Calculated properties

We ran r2SCAN with HSE06 band edges on K on Cu's site in KCuZrSe3 in Cmcm (in the growth that favours it most) and found that its formation energy with Fermi level in mid gap is 3.14 eV.
When Co6La12Te in Im-3 is calculated with r²SCAN, the nearest neighbours (Co–Co) is 2.26 Å, the nearest neighbours (La–Co) is 2.76 Å and the nearest neighbours (La–Te) is 3.79 Å.